Simulation summary

We ran DFT-HSE06 on CuGeAsS (Pmn21) (temperature: 300) and found that its c-axis κl at T = 300 K obtained by solving the BTE at the HSE06 level is 8.21 W/(m·K).

When Cs₂ZnP₂Se₆ (P1̄, #2) is calculated with r2SCAN+rVV10, the elastic stiffness constant C24 is -2.8 GPa, the elastic stiffness constant C25 is -1.5 GPa, the elastic stiffness constant C26 is -2.3 GPa, the elastic stiffness constant C34 is -4.0 GPa, the elastic stiffness constant C35 is -2.3 GPa and the elastic stiffness constant C36 is 1.5 GPa.

When Mg₂O(SO₄) (C2/m, #12) is calculated with DFT-r2SCAN, the cell volume per atom is 12.6 Å³ per atom.

We ran DFT-r2SCAN on SrB₂O₄ (P2₁/c, #14) and found that its maximum polar-mode LO frequency ωLO is 1221 cm-1.

When amorphous Hf-Al-Ba-O (cation ratio Hf:Al:Ba = 57:28:15) is calculated with r2SCAN+rVV10 (remark: a learned potential made the glass), the mass per unit volume is 7.221 g/cc, the elastic modulus (E) is 119.949 GPa, the mean coordination of the cations is 5.991, the bond length averaged over all bonds is 2.184 Å and the per-atom formation energy is -3.550 eV/atom.

We ran DFT-r2SCAN on Ba₃As₂O₆ (P1̄, #2) and found that its G is 22.9 GPa, its elastic modulus (E) is 59.9 GPa, its Poisson's coefficient ν is 0.31, its crystal density is 5.26 g/cc, its hydrostatic bulk modulus is 51.8 GPa and its elastic anisotropy (universal index) is 0.42.

When NiIrSbO₆ (P4₂nm, #102) is calculated with r2SCAN+U, the phonon free energy Fph(50 K) is 75 meV per atom, the phonon free energy Fph(100 K) is 74 meV per atom, the phonon free energy Fph(200 K) is 67 meV per atom, the phonon free energy Fph(298 K) is 53 meV per atom, the phonon free energy Fph(600 K) is -23 meV per atom and the phonon free energy Fph(1000 K) is -178 meV per atom.

We ran DFT-r2SCAN on TbPtSi (Pnma, #62) and found that its Tb 5d PDOS at EF (states/eV/Tb atom) is 0.49, its Pt 5d PDOS at EF (states/eV/Pt atom) is 0.25 and its Si 3p PDOS at EF (states/eV/Si atom) is 0.38.

We ran DFT-r2SCAN on BaB₅O₇F₃ (Cmc2₁, #36) and found that its largest linear electro-optic coefficient is 1.47 pm/V, its maximum electro-optic figure of merit n³r is 5.57 pm/V and its largest electro-optic n³r normalised to the permittivity along the field is 1.08 pm/V.

We ran DFT-r2SCAN on Pt₂MnAl (I4/mmm, #139) (remark: the magnetic order is undecided) and found that its net spin moment is 0.00 Bohr magnetons per atom.

We ran r2SCAN with spin–orbit coupling on holes in RbAuCl₄ (C2/c, #15) (remark: The holes are so heavy that they may hop rather than move in bands, which the calculation assumes) and found that its peak thermoelectric power factor per relaxation time at 300 K is 10 ×10¹⁰ W/(m K² s), its peak thermoelectric power factor per relaxation time at 600 K is 14 ×10¹⁰ W/(m K² s) and its peak thermoelectric power factor per relaxation time at 900 K is 14 ×10¹⁰ W/(m K² s).

When Zn₃AsPO₈ (P1, #1) is calculated with SevenNet-l3i5 (machine-learned potential), the cell volume per atom is 12.3 Å³ per atom.

We ran r2SCAN+rVV10 on PbAcO₂Cl (I4mm, #107) and found that its ΔEf is -2.61 eV/atom.

When eta-Nb₃Ni₂Si is calculated with DFT-r2SCAN, the Fermi velocity (RMS average) is 1.44 10⁵ m/s, the a-axis plasma frequency is 1.64 eV, the b-axis plasma frequency is 1.64 eV and the ħω_p,c is 1.64 eV.

We ran DFT-PBEsol on Pb₄CdS₄Se (R3m, #160) and found that its cell volume per atom is 25.0 Å³ per atom.

When sinoite (Si₂N₂O) (-1.5% biaxial strain parallel to (010)) is calculated with DFT-r2SCAN, the strain energy is 5.891 meV per atom and the mean in-plane normal stress in the tension-positive convention is -5.302 GPa.